- SrRuZn (P-6m2): MS2 volume of the unit cell (Z = 1) 67.64 Å³
- C₂N₂Se₃ (Pnma): PET-OMAD-S+D3(BJ) (machine-learned potential) unit cell volume (28 atoms) 529.9 Å³
- Fe3Mo(SO4)6 (R3): r²SCAN unit-cell volume (hexagonal axes) 1348 Å³, number of formula units Z 3
- NaCa₂Nb₃O₁₀ (P4/mmm): MACE-MPA-0 (machine-learned potential) cell volume (Z = 1) 234.7 Å³
- Sc₄AsSe₄ (I4/m): r²SCAN unit cell volume 404.2 Å³, number of formula units Z 2
- Ga₃AlN₂As₂ (P3m1): GGA-PBEsol unit cell volume 130.8 Å³, number of formula units Z 1
- NaLiCa₂AsP (Pm): HSE06 volume of the conventional unit cell 302.5 Å³, number of formula units Z 2
- Pd4In3 (R-3): GGA-PBEsol unit cell volume (hexagonal axes, Z = 6) 705.5 Å³, volume per atom 16.80 Å³
- Cu₂PdGeO₅ (P2/m): r²SCAN cell volume 191.2 Å³, number of formula units Z 2
- Pt5PdGe2Si (Amm2): HSE06 unit cell volume 268.1 Å³, number of atoms in the cell 18, volume per atom 14.89 Å³
- scandium orthoarsenate (ScAsO₄) (Cmmm): r²SCAN unit cell volume (12 atoms) 126.6 Å³
- Ca3Y2TaN6 (C2/m): r²SCAN cell volume V 333.4 Å³, number of atoms in the cell 24
- In2Ti4N5 (R-3m): r²SCAN conventional cell volume (hexagonal axes) 403.6 Å³, number of atoms in the cell 33
- Zn₂Cd₃S₂Te₃ (Imm2): Stillinger-Weber (force field) unit cell volume 556.9 Å³, number of formula units Z 2
- Ra₂SH₂ (I4/mmm): HSE06 unit-cell volume (10 atoms) 249.5 Å³
- TiTaNi₃Al₃ (R3m): GGA-PBEsol unit cell volume (hexagonal axes, Z = 3) 322.8 Å³
- PaNp₂O₆ (Immm): r2SCAN+U conventional cell volume (18 atoms) 244.4 Å³, volume per atom 13.58 Å³
- CaPb₂SnTe₂S₂ (P2/m): HSE06 unit-cell volume 238.2 Å³, number of atoms in the cell 8
- Tl₂NiGeO₅ (P2/m): r2SCAN+U unit cell volume (9 atoms) 122.6 Å³
- PdAu₂In₃ (P3m1): GGA-PBEsol unit-cell volume 125.7 Å³, number of formula units Z 1, volume per atom 20.94 Å³
- ReAlPb (I4mm): GGA-PBEsol volume of the unit cell 104.2 Å³, number of formula units Z 2
- trilithium nitride (Li₃N) (Pm3̄m): TM conventional cell volume (4 atoms) 56.88 Å³
- AgAlB₄S₈ (C2): r²SCAN conventional cell volume (Z = 2) 448.6 Å³
- Ca₃PbI₈ (P3̄m1): PBEsol+D3(BJ) unit cell volume 431.9 Å³, number of atoms in the cell 12